Simulation summary

Compound & Space group & Case & Theory & Remark & Result & lab value \\
\hline
BFO$_{4}$Pb$_{3}$ & #57 & - & r2SCAN+rVV10 & - & phonon free energy at 50 K 61 meV atom⁻¹; phonon free energy at 100 K 56 meV atom⁻¹; phonon free energy at 200 K 38 meV atom⁻¹; phonon free energy at 298 K 11 meV atom⁻¹; phonon free energy at 600 K -108 meV atom⁻¹; phonon free energy at 1000 K -320 meV atom⁻¹ & - \\
CuBC$_{4}$N$_{4}$ (copper(I) tetracyanoborate) & #215 & - & an optimally tuned hybrid with spin-orbit coupling & - & computed E$_{gap}$ 5.86 eV & - \\
CuO$_{6}$PtW & #7 & - & r2SCAN+U & - & W–O nearest-neighbor distance 1.85 angstrom; Cu–O nearest-neighbor distance 1.94 angstrom; Pt–O nearest-neighbor distance 1.95 angstrom & - \\
La$_{7}$Pd$_{3}$ (10$\bar{1}$1) surface & #186 & top layer LaPd$_{2}$, then 4 La & r²SCAN & - & electron work function 2.88 eV & - \\
Ag$_{7}$Al$_{3}$ & #59 & slab: large & r²SCAN & +2.87 eV on another face & OOH adsorption energy using the regularized-restored SCAN (r²SCAN) functional 2.65 eV & - \\
Co$_{4}$PbSc$_{5}$ & #123 & - & HSE06 & doubtful: it relaxed to a cell whose proportions differ from the given one's by over 8% & net magnetic moment μ 0.21 μB per atom & - \\
C2H5N3O4S2 & P212121 & - & r2SCAN+rVV10 & - & energy separation between the two highest valence bands 0.00 eV & - \\
DyPd2Si & Pnma & - & r²SCAN & - & mean atoms-in-molecules (AIM) basin volume for Dy 15.8 Å³; mean atoms-in-molecules (AIM) basin volume for Pd 19.6 Å³; mean atoms-in-molecules (AIM) basin volume for Si 14.5 Å³ & - \\
GeMnSe$_{3}$ & #148 & for T = 600 K & r2SCAN+rVV10 & - & cubic force at classical thermal amplitudes (% of harmonic) 28; percentage share of four-phonon interactions in the scattering of heat-conducting phonons 13; percentage of lattice thermal conductivity from wave-like tunnelling 10 & - \\
Cl$_{3}$IIn$_{2}$RbTl & #6 & - & PET-OMat-S (machine-learned potential) & - & average volume per atom 39.1 Å3/atom & - \\
Cu$_{2}$O$_{24}$P$_{6}$Ti$_{3}$W & #1 & - & r2SCAN+U & - & E$_{hull}$ 42 meV atom⁻¹; mass density 3.68 g/cm³ & - \\
Au$_{2}$BaS$_{4}$Sn & #20 & La atom occupying a Ba lattice site, at the chemical potential limit most favorable to the defect & r2SCAN+rVV10 with HSE06 band edges & further charges may be stable & defect formation energy with E$_{F}$ halfway between the VBM and CBM 1.12 eV & - \\
AlMo$_{3}$PtTi$_{3}$ & #146 & - & r²SCAN & - & average volume per atom 15.6 Å3/atom & - \\
CLa$_{6}$N$_{2}$O$_{3}$ & #12 & - & r²SCAN & - & mean Bader charge on lanthanum atoms 1.69 e; mean Bader charge on carbon atoms -2.04 e; mean Bader charge on oxygen atoms -1.47 e; mean Bader charge on nitrogen atoms -1.85 e & - \\
Ba$_{12}$FeS$_{20}$Si$_{3}$ & #6 & for T = 300 K & r2SCAN+rVV10 & - & lattice thermal conductivity (κ$_{l}$) along [100] 1.0 W m-1 K-1; κ$_{L}$,b 1.1 W m-1 K-1; LTC along the c-axis 0.97 W m-1 K-1 & - \\
Ba3Mn2WO9 & P-3m1 & - & r2SCAN+U & has imaginary modes; may be too low, without LO-TO splitting & phonon cut-off frequency ν$_{max}$ 802 cm-1 & - \\
Cu$_{2}$MnTi$_{2}$Zn$_{2}$ & #139 & - & r²SCAN & - & average volume per atom 13.4 Å3/atom & - \\
P$_{2}$Ta$_{2}$V$_{3}$ & #12 & - & r²SCAN & - & ε′(633 nm) -0.18; optical dielectric constant (imaginary part, 633 nm) 25 & - \\
mullite-type BiMn$_{2}$O$_{5}$ & - & - & r2SCAN+U & - & E$_{hull}$ 0.0 meV atom⁻¹; mass density 7.08 g/cm³; SOC-corrected formation energy -1.750 eV atom⁻¹ & density = 7.133 g/cm³ (pycnometry) \\
AuBa$_{2}$Ca & #38 & - & PBEsol & - & softest optical mode frequency at q = 0 (negative if unstable) 46.18 cm-1 & - \\
AgF$_{6}$IrLi & #15 & - & r²SCAN & - & effective density of states for holes at room temperature 6.1e+19 cm⁻³; E(VB) − E(VB−1) in the spin channel of the valence-band maximum 0.13 eV; energy spacing ΔE between the α- and β-spin valence-band tops 0.19 eV & - \\
Ba$_{5}$O$_{21}$Si$_{8}$ & #15 & holes & HSE06 & The holes are so heavy that they may hop rather than move in bands, which the calculation assumes & Seebeck coefficient α for a doping density of 1e+18/cm³ at 600 K 771 uV/K; Seebeck coefficient α for a doping density of 1e+19/cm³ at 600 K 573 uV/K; Seebeck coefficient α for a doping density of 1e+20/cm³ at 600 K 375 uV/K; Seebeck coefficient α for a doping density of 1e+21/cm³ at 600 K 185 uV/K & - \\
GePd$_{2}$Rh & #69 & - & r²SCAN & - & per-atom electron population of the occupied Pd(4d) states 9.3; E$_{F}$-referenced center of mass of the occupied Pd 4d partial DOS -3.17 eV; per-atom electron population of the occupied Rh(4d) states 8.4; E$_{F}$-referenced center of mass of the occupied Rh 4d partial DOS -2.44 eV; per-atom electron population of the occupied Ge(4s) states 1.4; E$_{F}$-referenced center of mass of the occupied Ge 4s partial DOS -9.38 eV & - \\
Li$_{2}$O(111) [Fm$\bar{3}$m] with a CoF$_{2}$(101) [P4$_{2}$/mnm] overlayer & - & - & r2SCAN+rVV10 & - & work of separation W$_{sep}$ 0.77 J/m²; shortest film–substrate distance 1.89 angstrom; interfacial dipole 1.99 eV & - \\